Calculated properties

## Ba2HgAsP [Cmc21]
r2SCAN+rVV10 shifted to the HSE06 gap results
refractive index at 589 nm (along a): 4.23
refractive index at 589 nm (along b): 3.71
refractive index at 589 nm (along c): 3.90

## Tl$_{2}$NpI$_{2}$Cl$_{4}$ [C2/m, monoclinic]
r2SCAN+rVV10 shifted to the HSE06 gap results
refractive index at 589 nm (along b): 2.12
refractive index at 589 nm (at 18° from a): 2.15
refractive index at 589 nm (at 48° from c): 2.17

## ordered Hg$_{0.5}$Cd$_{0.5}$At$_{2}$ [P$\bar{4}$m2, tetragonal]
r2SCAN shifted to the HSE06 gap with spin–orbit coupling results
refractive index at 589 nm (across c): 2.98
refractive index at 589 nm (along c): 3.05

## C$_{15}$H$_{6}$F$_{4}$INO [P2$_{1}$, monoclinic]
r2SCAN+rVV10 shifted to the HSE06 gap results
refractive index at 589 nm (at 13° from a): 1.82
refractive index at 589 nm (along b): 1.88
refractive index at 589 nm (at 13° from c): 2.11

## Sr$_{3}$SiAs$_{4}$ [Pnma, orthorhombic]
r2SCAN+rVV10 shifted to the HSE06 gap results
refractive index at 589 nm (along a): 5.16
refractive index at 589 nm (along b): 4.90
refractive index at 589 nm (along c): 4.21

## Ni$_{2}$HfGeO$_{6}$ [R3, rhombohedral]
r2SCAN+U shifted to the HSE06 gap results
refractive index at 589 nm (across c): 2.06
refractive index at 589 nm (along c): 2.04

## H$_{2}$TeO$_{4}$ (metatelluric acid) [Pc, monoclinic]
r2SCAN+rVV10 shifted to the HSE06 gap results
refractive index at 589 nm (at 13° from a): 1.84
refractive index at 589 nm (along b): 1.85
refractive index at 589 nm (at 11° from c): 1.89

## CsMnCmSe3 [Cmcm]
r2SCAN+rVV10 shifted to the HSE06 gap results
refractive index at 589 nm (along a): 2.50
refractive index at 589 nm (along b): 2.28
refractive index at 589 nm (along c): 2.55